First-principles data

## Hf2Ni in I4/mcm, (301) surface, no spin
DFT (r2SCAN) results
surface energy per unit area: 2.2 J m-2

## monoclinic Ti3Ta2C4 in C2/m, (0 0 1) facet
DFT (r2SCAN) results
surface energy per unit area: 2.3 J m-2